Computed values

AgF6P (R-3) / r²SCAN / principal EFG component Vzz at the Ag site: 0.49 ×10²¹ V/m² / EFG asymmetry parameter η at the Ag site: 0.00 / principal EFG component Vzz at the P site: -0.031 ×10²¹ V/m² / EFG asymmetry parameter η at the P site: 0.00 / principal EFG component Vzz at the F site: 19.2 ×10²¹ V/m² / EFG asymmetry parameter η at the F site: 0.11
EuAu2In4 (Pnma) / r²SCAN / principal EFG component Vzz at the Eu site: 7.61 ×10²¹ V/m² / EFG asymmetry parameter η at the Eu site: 0.52 / abs(CQ) for Eu: 166 MHz / highest Eu NQR frequency: 47.6 MHz
Cl5NaPbZn (C2/c) / r²SCAN+rVV10 / principal EFG component Vzz at the Na site: -1.36 ×10²¹ V/m² / EFG asymmetry parameter η at the Na site: 0.19 / abs(CQ) for Na: 3.43 MHz / highest Na NQR frequency: 1.72 MHz / principal EFG component Vzz at the Pb site: -38.1 ×10²¹ V/m² / EFG asymmetry parameter η at the Pb site: 0.92
Ruddlesden–Popper Cs2I4Sn / r²SCAN+rVV10 / principal EFG component Vzz at the Cs site: -1.90 ×10²¹ V/m² / EFG asymmetry parameter η at the Cs site: 0.00 / abs(CQ) for Cs: 0.157 MHz / highest Cs NQR frequency: 0.034 MHz / principal EFG component Vzz at the Sn site: 1.74 ×10²¹ V/m² / EFG asymmetry parameter η at the Sn site: 0.00
Si2WZr2 (P4/mbm) / r²SCAN / principal EFG component Vzz at the Si site: 2.03 ×10²¹ V/m² / EFG asymmetry parameter η at the Si site: 0.17
La4Ag3Zn2 (P-3m1) / r²SCAN / principal EFG component Vzz at the Zn site: -0.29 ×10²¹ V/m² / EFG asymmetry parameter η at the Zn site: 0.00 / abs(CQ) for Zn: 0.847 MHz / highest Zn NQR frequency: 0.254 MHz
Ba2GeLaSe5 (Cmc21) / r²SCAN+rVV10 / principal EFG component Vzz at the La site: 5.44 ×10²¹ V/m² / EFG asymmetry parameter η at the La site: 0.12 / abs(CQ) for La: 27.1 MHz / highest La NQR frequency: 5.80 MHz / principal EFG component Vzz at the Ge site: -8.48 ×10²¹ V/m² / EFG asymmetry parameter η at the Ge site: 0.42
CuO8Pt3 (R-3m) / r²SCAN+U+rVV10 / principal EFG component Vzz at the Cu site: -1.54 ×10²¹ V/m² / EFG asymmetry parameter η at the Cu site: 0.00 / abs(CQ) for Cu: 8.17 MHz / highest Cu NQR frequency: 4.09 MHz